First-principles data

According to PET-OMat-S+D3(BJ) (machine-learned potential), monoclinic Hf1 O8 Ti1 Zr2 [Cm, No. 8] has a unit-cell volume of 325.6 Å³ and a number of formula units Z of 2.
According to HSE, triclinic Cd1 Ge2 O5 [P-1, No. 2] has a unit-cell volume (Z = 2) of 181.1 Å³.